DFT results

r2SCAN meta-GGA predicts that CaPd2Zn9 (I41/amd) has an absorption of a small sphere in water (400 to 700 nm) of 18 μm²/μm³ and an absorption of a small sphere in water (700 to 1350 nm) of 3.1 μm²/μm³.